Calculated properties

Zr4RhAg in No. 65 by DFT (r2SCAN) -> worst-axis resistivity scaling figure of merit ρ_0 × λ 20.9 ×10⁻¹⁶ Ω m²